DFT results

BaSnS3 in R-3c
functional: r²SCAN+D3(BJ)-ATM
unit cell volume (hexagonal axes, 30 atoms): 752.3 Å³

CaB$_3$O$_6$H in Pna2$_1$, no. 33
functional: r2SCAN
unit cell volume: 411.0 Å³
number of atoms in the cell: 44

PtNi$_3$Ta$_8$ in I4$_1$22, no. 98
functional: PBEsol
unit cell volume: 756.3 Å³
number of atoms in the cell: 48

Fe$_2$Ba$_2$LiN$_3$ in C2/c, no. 15
functional: MACE-MPA-0 (machine-learned potential)
unit cell volume: 548.2 Å³
number of atoms in the cell: 32
volume per atom: 17.13 Å³

In3S in R-3m
functional: PET-OMAD-S (machine-learned potential)
unit cell volume (hexagonal axes): 293.8 Å³
number of formula units Z: 3

AlCu$_4$Ce in Cmmm, no. 65
functional: r2SCAN
unit cell volume: 189.0 Å³
number of formula units Z: 2

SnZrHf$_2$O$_8$ in Cm, no. 8
functional: r2SCAN
unit cell volume: 336.9 Å³
number of atoms in the cell: 24

TiV3N4 in P63/mmc
functional: r2SCAN
unit cell volume: 140.2 Å³
number of atoms in the cell: 16

TiTl$_2$F$_6$ in P$\bar{3}$m1, no. 164
functional: PET-MAD-S 1.6 (machine-learned potential)
unit cell volume: 144.5 Å³
number of formula units Z: 1
volume per atom: 16.06 Å³

Th$_5$Si$_4$ in P6/mmm, no. 191
functional: r2SCAN
unit cell volume: 446.9 Å³
number of atoms in the cell: 18
volume per atom: 24.83 Å³

Zn$_2$MgBa in Amm2, no. 38
functional: PBEsol
unit cell volume: 211.3 Å³
number of atoms in the cell: 8

Sr3Ga2O6 in I4/mmm
functional: r²SCAN+U
unit cell volume (Z = 2): 299.0 Å³